Simulation summary

## NbAlO₄ (F4̄3m)
DFT (LDA) results
minimum optical phonon frequency ω_min at the Γ point (imaginary modes negative): 50.94 cm^-1
mean electronic dielectric constant ε_∞: 2.333
directionally averaged long-wavelength refractive index: 1.527
birefringence (n_e − n_o): 0.000